WBi2O7 [No. 5] by r²SCAN+rVV10 => density 8.58 g/cm³, energy above competing phases 69 meV/atom, cohesive energy 4.99 eV/atom
CuY2Ge3 [No. 25] by r²SCAN => electrons per atom (filled shells, Y 4d) 2.2, band centre from the Fermi level (filled shells, Y 4d) -2.56 eV, electrons per atom (filled shells, Cu 3d) 9.7, band centre from the Fermi level (filled shells, Cu 3d) -3.79 eV, electrons per atom (filled shells, Ge 4s) 1.3, band centre from the Fermi level (filled shells, Ge 4s) -9.50 eV
Ga12Bi2Sr6O27 [No. 146] by r²SCAN => electrons per atom (filled shells, Bi 6s) 1.7, band centre from the valence band top (filled shells, Bi 6s) -8.09 eV, electrons per atom (filled shells, Bi 6p) 1.4, band centre from the valence band top (filled shells, Bi 6p) -2.73 eV, electrons per atom (filled shells, Ga 4s) 0.5, band centre from the valence band top (filled shells, Ga 4s) -5.48 eV
Al3Zn6Sr3SiGe2 [No. 5] by MS0 (remark: doubtful: it includes the strain energy of another functional's geometry) => formation energy -0.3 eV/atom
GaIrY2 [No. 123] by r²SCAN => resistivity times mean free path along worst axis 14.6 ×10⁻¹⁶ Ω m²
BaZnAl [Cmcm] by r²SCAN+rVV10 => theoretical band gap 0.0 eV
Ag2GeSiTe4 [No. 42] by r²SCAN + spin-orbit coupling (remark: The undoped crystal's own electrons and holes change the coefficient by 10 μV/K or more up to 10¹⁸ per cm³ at 300 K, up to 10¹⁹ at 600 K and up to 10²⁰ at 900 K, and the second set's often at heavier doping and lower temperature too. Those values, of which some even have their sign reversed, hang on the gap, and on giving electrons and holes the same relaxation time. r2SCAN usually makes a gap too narrow. HSE06 gives these bands a gap of 0.41 eV) => undoped Seebeck coefficient with scattering by density of states (300 K) -165 μV/K, undoped Seebeck coefficient with scattering by density of states (600 K) -126 μV/K, undoped Seebeck coefficient with scattering by density of states (900 K) -106 μV/K
orthorhombic Mg2SiO4(101)/trigonal PtS2(0001) stack by r²SCAN+rVV10 => work of separation 0.49 J/m², shortest distance across 2.66 Å, interface dipole -0.34 eV
CuSrSb [No. 194], strontium self-interstitial by r²SCAN+rVV10 with HSE06 band edges (remark: further charges may be stable) => unpaired electrons (charge +2) 0.00, unpaired electrons (charge +1) 1, unpaired electrons (charge 0) 0.00
SnMgSb2 [No. 122] by r²SCAN => refractive indices for light polarised (across c) 3.408, refractive indices for light polarised (along c) 3.525
infinite-layer SrCuO2 [P4/mmm] by r²SCAN => density of states within about 0.2 eV of the Fermi level 0.175 states/eV per atom, mean Fermi velocity 6.883 10⁵ m/s
ScLiNaCl5 [No. 15] by r²SCAN+rVV10 shifted to the HSE06 gap => refractive index at 589 nm (at 5° from c) 1.74, refractive index at 589 nm (along b) 1.75, refractive index at 589 nm (nearly perpendicular to the bc plane) 1.76
C10H15As5Cu2FeI2 [No. 2] by HSE06 => theoretical least direct gap 2.56 eV, theoretical band gap with spin-orbit coupling 2.41 eV, theoretical least direct gap with spin-orbit coupling 2.41 eV
gallium(II) selenide (GaSe) [No. 12], temp. 600 K by r²SCAN+rVV10 => median speed (heat carriers along the best direction) 1.6 km/s, median lifetime (heat carriers along the best direction) 13 ps
SnPd [No. 63] by SevenNet-l3i5 (machine-learned potential) => lowest optical phonon at the zone centre (negative if imaginary) 50.81 cm⁻¹
Ni4CoSc5 [No. 123] by r²SCAN => states at the Fermi level per eV per atom of its element (Sc 3d) 0.49, states at the Fermi level per eV per atom of its element (Co 3d) 0.27, states at the Fermi level per eV per atom of its element (Ni 3d) 0.48